{"formula": "Ag2BiZnF8", "sg": "P2/m, No. 10", "xc": "r2SCAN meta-GGA", "elastic constant (C46) [GPa]": 2.6}
{"formula": "RbAu3Se2", "sg": "P-3m1, No. 164", "xc": "r2SCAN+rVV10", "electrons per atom (filled shells, Rb 4p)": 6.0, "band centre from the valence band top (filled shells, Rb 4p) [eV]": -11.40, "electrons per atom (filled shells, Au 5d)": 9.6, "band centre from the valence band top (filled shells, Au 5d) [eV]": -3.64, "electrons per atom (filled shells, Se 4p)": 4.6, "band centre from the valence band top (filled shells, Se 4p) [eV]": -3.38}
{"formula": "RuSi2", "sg": "Cmce, No. 64", "case": "negative charge carriers (e⁻)", "xc": "r2SCAN + SOC", "remark": "The undoped crystal's own electrons and holes change the coefficient by 10 μV/K or more up to 10¹⁸ per cm³ at 600 K and up to 10¹⁹ at 900 K, and the second set's often at heavier doping and lower temperature too. Those values, of which some even have their sign reversed, hang on the gap, and on giving electrons and holes the same relaxation time. HSE06 gives these bands a gap of 1.13 eV", "highest power factor over relaxation time (300 K) [×10¹⁰ W/(m K² s)]": 21, "highest power factor over relaxation time (600 K) [×10¹⁰ W/(m K² s)]": 39, "highest power factor over relaxation time (900 K) [×10¹⁰ W/(m K² s)]": 48}
{"formula": "Mg2Au5", "sg": "C2/c, No. 15", "xc": "r2SCAN meta-GGA", "field gradient Vzz (Mg) [×10²¹ V/m²]": 0.22, "field gradient's asymmetry (Mg)": 0.91, "quadrupole coupling size (Mg) [MHz]": 1.06, "highest NQR line (Mg) [MHz]": 0.285}
{"formula": "SrAg2SiSe4", "sg": "I222, No. 23", "xc": "r2SCAN + SOC", "remark": "The undoped crystal's own electrons and holes change the coefficient by 10 μV/K or more up to 10¹⁸ per cm³ at 900 K, and the second set's often at heavier doping and lower temperature too. Those values hang on the gap, and on giving electrons and holes the same relaxation time. r2SCAN usually makes a gap too narrow. HSE06 gives these bands a gap of 0.97 eV", "undoped Seebeck coefficient with scattering by density of states (300 K) [μV/K]": -486, "undoped Seebeck coefficient with scattering by density of states (600 K) [μV/K]": -260, "undoped Seebeck coefficient with scattering by density of states (900 K) [μV/K]": -170}
{"formula": "Bi2Ta3S6", "sg": "P63/mcm, No. 193", "xc": "r2SCAN meta-GGA", "remark": "metallic, and in good metals electrons carry most of the heat", "bulk over shear modulus": 2.70, "longitudinal sound speed [km/s]": 3.85, "transverse sound speed [km/s]": 1.91, "mean sound speed [km/s]": 2.15, "Debye temperature [K]": 226, "minimum lattice thermal conductivity [W/(m K)]": 0.53}
{"formula": "Hf4V2C3S3", "sg": "C2/c, No. 15", "xc": "r2SCAN meta-GGA", "electrons per atom (filled shells, Hf 5d)": 3.0, "electrons per atom (filled shells, V 3d)": 3.8, "band centre from the Fermi level (filled shells, V 3d) [eV]": -2.50, "electrons per atom (filled shells, C 2p)": 3.4, "band centre from the Fermi level (filled shells, C 2p) [eV]": -4.00, "electrons per atom (filled shells, S 3p)": 4.6}
{"formula": "Ti8CN4", "sg": "P-4m2, No. 115", "xc": "r2SCAN meta-GGA", "mean Bader basin volume (Ti) [Å³]": 11.5, "mean Bader basin volume (C) [Å³]": 13.4, "mean Bader basin volume (N) [Å³]": 11.6}
{"formula": "spinel FeCr2S4", "sg": "Fd-3m", "xc": "PBE+U", "calculated least direct gap [eV]": 1.31}
{"formula": "Hf6FeGe2", "sg": "P31m, No. 157", "case": "neutral Fe-on-Ge antisite, 27-atom supercell", "xc": "r2SCAN meta-GGA", "density of states within about 0.4 eV of the Fermi level [states/eV per atom]": 0.928}
{"formula": "ZrFeIrAl", "sg": "F-43m", "xc": "r2SCAN meta-GGA", "mean on site force constant (Zr) [N/m]": 280, "mean on site force constant (Fe) [N/m]": 154, "mean on site force constant (Ir) [N/m]": 239, "mean on site force constant (Al) [N/m]": 139}
{"formula": "BaLa2CoS5", "sg": "I4/mcm", "case": "(101) surface, ending in half a plane of S over La", "xc": "r2SCAN meta-GGA", "surface energy [J/m²]": 0.8}